With r²SCAN, we obtain for Ga3CaLi [R-3m] a magnetization M of 0.0 μB per atom.